InGa2Te3 (C2/m) by r2SCAN+rVV10 (remark: without LO-TO splitting) -> highest optical phonon frequency at Γ 267 cm⁻¹